DFT results

A random alloy of In3Sc3WO12 [R-3] was studied in DFT-r2SCAN, where its volume equals 12 Å³ per atom.
Within DFT-HSE06, a monoclinic SrGeS<sub>3</sub>(001) slab [C2/m, monoclinic] (SrS<sub>3</sub> termination above 2 Ge, from the bulk band edges) is found to have a surface electron affinity of 2.7 eV.
orthorhombic SrCu<sub>6</sub>Al<sub>6</sub> [Immm, orthorhombic] was studied in DFT-r2SCAN, where its unscreened plasma energy of free electrons equals 5.06 eV, its least unscreened plasma energy over polarisations equals 4.57 eV, its lowest plasmon equals 14.41 eV, its plasmonic quality −ε1/ε2 at 633 nm equals 0.18, its sunlight absorbed by an opaque piece equals 34 % and its daylight through a 10 nm film equals 21 %.
Within r²SCAN+rVV10 shifted to the HSE06 gap, monoclinic LiLuP<sub>2</sub>S<sub>6</sub> [C2/c, monoclinic] is found to have an onset of direct absorption at 1 per μm of 4.09 eV, a calculated onset above band gap of 0.30 eV, an onset of direct absorption at 10 per μm of 4.36 eV, a direct absorption at 589 nm of 0.00 per μm and an efficiency of an ideal solar cell 0.5 μm thick by direct absorption of 0.0 %.
NiIrTeO6 [P-31c] was studied in r²SCAN+U, where its states at the Fermi level equals 0.31 per eV per atom.
orthorhombic Tl<sub>2</sub>PdF<sub>3</sub>Br [Amm2, orthorhombic] was studied in DFT-HSE06, where its density equals 6.480 g/cm³, its mean distance to the nearest neighbour equals 2.298 Å, its lattice constant a equals 3.908 Å, its lattice constant b equals 10.06 Å, its lattice constant c equals 8.497 Å and its mean distance from Tl to its 6 nearest neighbours equals 2.958 Å.
Within DFT-r2SCAN, Ag3AuTe2 [I4132, cubic] is found to have a mean Bader basin volume (Ag) of 19.7 Å³, a mean Bader basin volume (Au) of 23.2 Å³ and a mean Bader basin volume (Te) of 30.6 Å³.
Within DFT-r2SCAN, orthorhombic AlSbO<sub>4</sub> (aluminium antimonate) [Cmmm, orthorhombic] is found to have an electron Frohlich coupling of 1.25, an electron polaron binding of 112 meV, an electron polaron mass of 0.40 m_e, a hole Frohlich coupling of 2.57, a hole polaron binding of 235 meV and a hole polaron mass of 2.3 m_e.
Within r²SCAN+rVV10, orthorhombic Ba<sub>2</sub>GeSe<sub>4</sub> [Ama2, orthorhombic] is found to have a mean on site force constant (Ba) of 66 N/m, a mean on site force constant (Ge) of 212 N/m and a mean on site force constant (Se) of 96 N/m.
Within DFT-r2SCAN, orthorhombic Fe<sub>5</sub>NiIr<sub>6</sub> [Cmmm, orthorhombic] is found to have a states at Fermi level with spin-orbit coupling of 0.29 per eV per atom and a cohesive energy with spin-orbit coupling of 5.64 eV/atom.
Within DFT-r2SCAN, rhombohedral ScSbO<sub>3</sub> [R3m, rhombohedral] is found to have a largest shear thickness coupling k2 of 31.5 %, a largest clamped film e31f of 1.21 C/m² and a largest harvesting figure of 11.2 GPa.
monoclinic TaSeBr [C2/m, monoclinic] was studied in r²SCAN+rVV10, where its exfoliation energy equals 18.5 meV/Å², its exfoliation energy equals 65 meV/atom and its layer ionisation energy equals 5.30 eV.
C10H15N5O4 [P21] was studied in r²SCAN+rVV10, where its hole mass (along a) equals 3.6 m_e and its hole mass (along b) equals 4.1 m_e.
rhombohedral Rb<sub>2</sub>NpIr<sub>3</sub>O<sub>12</sub> [R-3m, rhombohedral] was studied in DFT-r2SCAN, where its states at the Fermi level equals 0.26 per eV per atom.
Within DFT-r2SCAN, an O vacancy defect complexed with a Hf vacancy defect in HfZrO<sub>4</sub> (hafnium zirconate) [Pc, monoclinic] (ordered alloy structure) (remark: the host may rearrange around v_Hf–v_O(+1); the host may rearrange around v_Hf–v_O(0)) is found to have a transition level above valence band (+1/0) of 0.68 eV.
orthorhombic K<sub>2</sub>FeO<sub>4</sub> (dipotassium ferrate) [Pnma, orthorhombic] was studied in r²SCAN+U, where its field gradient Vzz (Fe) equals 0.25 ×10²¹ V/m² and its field gradient's asymmetry (Fe) equals 0.31.